DFT results

Within DFT-HSE06, the Ga_i–Ca_Ga pair in beta-gallium sesquioxide (space group C2/m) (remark: shallow levels aren't counted) is found to have a highest stable charge state q_max of 2 e and a most negative thermodynamically stable charge state of 0 e.
Ga on As's site in zinc-blende GaAs (space group F-43m) was studied in DFT-HSE06 (remark: shallow levels aren't counted), where its highest stable charge state q_max equals 1 e and its most negative thermodynamically stable charge state equals -2 e.
Within DFT-HSE06, In_Hf in hafnium(IV) oxide (space group Pca21) (remark: the host may rearrange around In_Hf(+1); shallow levels aren't counted) is found to have a highest stable charge state q_max of 1 e.
Within DFT-HSE06, B_Si in 3C-carborundum (space group F-43m) (remark: shallow levels aren't counted) is found to have a highest stable charge state q_max of 0 e and a most negative thermodynamically stable charge state of -1 e.
Within DFT-HSE06, Mg on Zr's site next to Sc on Zr's site in monoclinic ZrO2 (space group P21/c) (remark: the host may rearrange around Mg_Zr–Sc_Zr(0); shallow levels aren't counted) is found to have a highest stable charge state q_max of 0 e.
Within DFT-HSE06, P on Si's site in HfSiO4 (space group I41/amd) (remark: shallow levels aren't counted) is found to have a highest stable charge state q_max of 1 e.